Formula & Symmetry & Method & per-atom electron population of the occupied Ti(3d) states & Titanium 3d band centre (filled states only, Fermi level at zero) [eV] & per-atom electron population of the occupied Fe(3d) states & Iron 3d band centre (filled states only, Fermi level at zero) [eV] & per-atom electron population of the occupied Ru(4d) states & Ruthenium 4d band centre (filled states only, Fermi level at zero) [eV] \\
\hline
Ti$_6$FeRu & I4/mmm & r2SCAN & 2.9 & -1.42 & 6.9 & -1.77 & 7.4 & -3.01 \\